Simulation summary

Co2B (dicobalt boride) in I4/mcm by optB86b-vdW -> total spin moment per formula unit 1.71 μB